Crystal, Space group, System, Functional, Result
IrPtP₃S, "P2₁, No. 4", temperature: 300, r²SCAN, "r2SCAN Boltzmann-transport lattice thermal conductivity κl along the best-conducting direction at room temperature 50.32 W/(m K); directionally averaged lattice thermal conductivity κl at room temperature for a monoisotopic composition (Peierls–Boltzmann equation, r2SCAN) 48.74 W/(m K); four-phonon contribution to the total scattering rate of heat-carrying phonons at room temperature (BTE, r2SCAN) 2.4 %; mean free path above which phonons carry half of the heat at room temperature (Boltzmann transport, r²SCAN) 270.6 nm; κ_lat along the a axis at room temperature from the phonon Boltzmann equation in r2SCAN 46.36 W/(m K); κ_lat,b (300 K, BTE, r2SCAN) 50.32 W/(m K)"
AgHg2GaTe4, Pmn21, -, r2SCAN+rVV10, r2SCAN Boltzmann-transport lattice thermal conductivity κl along the best-conducting direction at room temperature 0.51 W/(m K)
Li4GeO4, Cmcm, -, r²SCAN, r2SCAN Boltzmann-transport lattice thermal conductivity κl along the best-conducting direction at room temperature 12.39 W/(m K)
Zn₄SbAsI₂, "I4̄2m, No. 121", temperature: 300, r2SCAN+rVV10, "r2SCAN Boltzmann-transport lattice thermal conductivity κl along the best-conducting direction at room temperature 2.27 W/(m K); directionally averaged lattice thermal conductivity κl at room temperature for a monoisotopic composition (Peierls–Boltzmann equation, r2SCAN) 1.95 W/(m K); four-phonon contribution to the total scattering rate of heat-carrying phonons at room temperature (BTE, r2SCAN) 20.1 %; mean free path above which phonons carry half of the heat at room temperature (Boltzmann transport, r²SCAN) 19.6 nm; κ_lat along the a axis at room temperature from the phonon Boltzmann equation in r2SCAN 2.27 W/(m K); κ_lat,b (300 K, BTE, r2SCAN) 2.27 W/(m K)"
KLi2As, Pmmn, temperature: 300, r²SCAN, "r2SCAN Boltzmann-transport lattice thermal conductivity κl along the best-conducting direction at room temperature 4.10 W/(m K); directionally averaged lattice thermal conductivity κl at room temperature for a monoisotopic composition (Peierls–Boltzmann equation, r2SCAN) 2.63 W/(m K); four-phonon contribution to the total scattering rate of heat-carrying phonons at room temperature (BTE, r2SCAN) 15.0 %; mean free path above which phonons carry half of the heat at room temperature (Boltzmann transport, r²SCAN) 13.4 nm; κ_lat along the a axis at room temperature from the phonon Boltzmann equation in r2SCAN 4.10 W/(m K); κ_lat,b (300 K, BTE, r2SCAN) 2.19 W/(m K)"
ZnGeN2, I-42d, "temperature: 300, grain: 20", r²SCAN, "r2SCAN Boltzmann-transport lattice thermal conductivity κl along the best-conducting direction at room temperature 69.26 W/(m K); directionally averaged lattice thermal conductivity κl at room temperature for a monoisotopic composition (Peierls–Boltzmann equation, r2SCAN) 70.04 W/(m K); four-phonon contribution to the total scattering rate of heat-carrying phonons at room temperature (BTE, r2SCAN) 3.6 %; mean free path above which phonons carry half of the heat at room temperature (Boltzmann transport, r²SCAN) 318.8 nm; κ_lat along the a axis at room temperature from the phonon Boltzmann equation in r2SCAN 61.54 W/(m K); κ_lat,b (300 K, BTE, r2SCAN) 61.54 W/(m K)"
BeGa₂GeN₄, "I4̄2m, No. 121", temperature: 300, r2SCAN+rVV10, "r2SCAN Boltzmann-transport lattice thermal conductivity κl along the best-conducting direction at room temperature 88.38 W/(m K); directionally averaged lattice thermal conductivity κl at room temperature for a monoisotopic composition (Peierls–Boltzmann equation, r2SCAN) 93.98 W/(m K); four-phonon contribution to the total scattering rate of heat-carrying phonons at room temperature (BTE, r2SCAN) 2.0 %; mean free path above which phonons carry half of the heat at room temperature (Boltzmann transport, r²SCAN) 214.4 nm; κ_lat along the a axis at room temperature from the phonon Boltzmann equation in r2SCAN 77.83 W/(m K); κ_lat,b (300 K, BTE, r2SCAN) 77.83 W/(m K)"
SrSiO₃, "R3̄m, No. 166", -, r²SCAN, r2SCAN Boltzmann-transport lattice thermal conductivity κl along the best-conducting direction at room temperature 9.11 W/(m K)